DFT results

crystal  method  remark  electron injection barrier [eV]  hole injection barrier [eV]  experiment
ZrRu(110)/ZrSe2(0001)  r2SCAN+rVV10 with HSE06 band edges  this method failed a lab check: a barrier's change between two metals on one substrate  0.14  0.70  -
Ag(111)/hexagonal CdSe(0001)A  r2SCAN+rVV10 with HSE06 band edges  this method failed a lab check: a barrier's change between two metals on one substrate  0.13  1.33  Ag on CdSe: Schottky barrier for electrons 0.43 eV (300 K, vacuum cleaved, photoresponse)
Ni2Si(001)/Gd3Ga5O12(110)  r2SCAN+rVV10 with HSE06 band edges  this method failed a lab check: a barrier's change between two metals on one substrate; 4f levels left out  1.47  3.73  -
LaS(100)/FeP2(101)  r2SCAN+rVV10 with HSE06 band edges  this method failed a lab check: a barrier's change between two metals on one substrate  0.905  0.709  -